{"compound": "defect chalcopyrite Ga2CdTe4", "system": "at a temperature of 300 K", "method": "r²SCAN+rVV10", "frequency below which heat is carried in 100 nm grains (50%) [cm-1]": 34, "frequency below which heat is carried in 100 nm grains (90%) [cm-1]": 69}
{"compound": "orthorhombic TlLiSSe", "space_group": "I2_12_12_1", "system": "neutral sulfur vacancy, 32-atom supercell, elemental reference states", "method": "r2SCAN", "formation energy [eV]": 1.4}
{"compound": "tetragonal InCu2Gd2", "space_group": "P4/mbm", "method": "r2SCAN", "magnetic moment [μB/atom]": 3.1}
{"compound": "fluorite-type LuH2", "space_group": "Fm-3m", "method": "r²SCAN+D3(BJ)-ATM", "density of states within about 0.4 eV of the Fermi level [states/eV per atom]": 0.179, "Drude plasma energy (mean over directions) [eV]": 5.293, "resistivity times mean free path, ρλ (mean over directions) [10⁻¹⁶ Ω m²]": 13.83}
{"compound": "monoclinic Mn5PbCl12", "space_group": "C2/m", "method": "r²SCAN+U+rVV10", "other spins edge below the valence band top [eV]": 0.12, "other spins edge above the conduction band bottom [eV]": 0.28}
{"compound": "CaMn2F6", "space_group": "P42/mnm", "method": "r²SCAN+U", "bulk modulus [GPa]": 86}
{"compound": "tetragonal SnZn2SiN4", "space_group": "I-4", "method": "LDA", "elastic Debye temperature [K]": 588.1}
{"compound": "In2Te3", "space_group": "C2/m", "method": "r²SCAN+rVV10", "band centre from the valence band top (filled shells, Te 5p) [eV]": -2.22}
{"compound": "Li3Lu3Te2O12", "space_group": "Ia-3d", "method": "r2SCAN", "magnetic moment [μB/atom]": 0.0}
{"compound": "hexagonal Rh3Nb", "space_group": "P6_3/mmc", "method": "r2SCAN", "unscreened plasma energy of free electrons [eV]": 5.39, "least unscreened plasma energy over polarisations [eV]": 5.27, "lowest plasmon [eV]": 10.23, "sunlight absorbed by an opaque piece [%]": 38, "daylight through a 10 nm film [%]": 8, "width of hyperbolic range [eV]": 0.00}
{"compound": "monoclinic ZnSr2O2Cl2", "space_group": "C2/m", "method": "HLE16", "mean electronic relative permittivity": 2.754, "long-wavelength refractive index (mean over directions)": 1.660}
{"compound": "SrIrIn6", "space_group": "Pmma", "method": "r2SCAN", "absorption of a small sphere in water (400 to 700 nm) [μm²/μm³]": 15, "absorption of a small sphere in water (700 to 1350 nm) [μm²/μm³]": 3.9}